compound	symmetry	method	hole effective mass mh* in the (001) plane [m0]	effective hole mass along the crystallographic c axis [m0]
BeAl2SiN4	I-42m	r²SCAN	1.3	1.4